Within PET-MAD-S 1.6 (machine-learned potential), hexagonal lanthanum oxide (uniaxial strain ∥ [11-20]: +1%) is found to have an energy difference ΔE with respect to the unstrained lattice of 0.227 meV per atom and an axial stress under uniaxial loading (tensile positive) of 0.526 GPa.
tantalum (Ta) (#229) (biaxially strained by +1.5% in the (001) plane) was studied in EAM (force field), where its energy difference ΔE with respect to the unstrained lattice equals 5.765 meV per atom and its half-trace of the in-plane stress tensor (compression negative) equals 3.422 GPa.
tetragonal lead titanate (biaxially strained by -2.4% in the (001) plane) was studied in LDA, where its energy difference ΔE with respect to the unstrained lattice equals 6.993 meV per atom and its half-trace of the in-plane stress tensor (compression negative) equals -3.289 GPa.
Within SCAN, Zn2STe (#156) (biaxially strained by +1% in the (0001) plane) is found to have an energy difference ΔE with respect to the unstrained lattice of 2.044 meV per atom and a half-trace of the in-plane stress tensor (compression negative) of 1.509 GPa.
Within PET-OMAD-S (machine-learned potential), HfNi4Sn (#216) (biaxially strained by +2% in the (001) plane) is found to have an energy difference ΔE with respect to the unstrained lattice of 6.549 meV per atom and a half-trace of the in-plane stress tensor (compression negative) of 3.913 GPa.
AlB2N3 (#119) (biaxially strained by -0.8% in the (001) plane) was studied in MS2, where its energy difference ΔE with respect to the unstrained lattice equals 2.177 meV per atom and its half-trace of the in-plane stress tensor (compression negative) equals -5.287 GPa.
zinc-blende InP (F-43m) (+1.2% uniaxial strain along [111]) was studied in GFN1-xTB (tight binding), where its energy difference ΔE with respect to the unstrained lattice equals 1.017 meV per atom and its axial stress under uniaxial loading (tensile positive) equals 1.041 GPa.
hexagonal diamond silicon (biaxially strained by +1.5% in the (10-10) plane) was studied in GFN1-xTB (tight binding), where its energy difference ΔE with respect to the unstrained lattice equals 5.156 meV per atom and its half-trace of the in-plane stress tensor (compression negative) equals 2.430 GPa.
Within GGA-PBEsol, InBN2 (#115) (+1% (001) biaxial strain, out-of-plane dimension fixed) is found to have an energy difference ΔE with respect to the unstrained lattice of 2.570 meV per atom and a half-trace of the in-plane stress tensor (compression negative) of 4.494 GPa.
D022 TiAl3 (I4/mmm) (+0.75% biaxial strain in the (001) plane) was studied in SevenNet-l3i5 (machine-learned potential), where its energy difference ΔE with respect to the unstrained lattice equals 1.129 meV per atom and its half-trace of the in-plane stress tensor (compression negative) equals 1.507 GPa.
Within PET-OMat-S (machine-learned potential), 2H-SiGe (biaxially strained by +2.4% in the (10-10) plane) is found to have an energy difference ΔE with respect to the unstrained lattice of 12.37 meV per atom and a half-trace of the in-plane stress tensor (compression negative) of 3.663 GPa.
GaAlP2 (#115) (biaxially strained by +2% in the (001) plane) was studied in r²SCAN, where its energy difference ΔE with respect to the unstrained lattice equals 6.898 meV per atom and its half-trace of the in-plane stress tensor (compression negative) equals 2.726 GPa.
fluorite-type SrCl2 (Fm-3m) (-4.5% uniaxial strain along [111], other dimensions held) was studied in r²SCAN, where its energy difference ΔE with respect to the unstrained lattice equals 11.30 meV per atom and its axial stress under uniaxial loading (tensile positive) equals -2.679 GPa.
CdZnS2 (P-4m2) (+2.4% biaxial strain in the (001) plane) was studied in Stillinger-Weber (force field), where its energy difference ΔE with respect to the unstrained lattice equals 9.707 meV per atom and its half-trace of the in-plane stress tensor (compression negative) equals 2.855 GPa.
Within PET-OMAD-S (machine-learned potential), TiTa7Al2C6 (#156) (biaxially strained by -0.5% in the (0001) plane) is found to have an energy difference ΔE with respect to the unstrained lattice of 0.786 meV per atom and a half-trace of the in-plane stress tensor (compression negative) of -2.036 GPa.
Within SevenNet-0 (machine-learned potential), Mo6PtAl (#115) (uniaxial strain ∥ [100]: +3%) is found to have an energy difference ΔE with respect to the unstrained lattice of 14.80 meV per atom and an axial stress under uniaxial loading (tensile positive) of 9.860 GPa.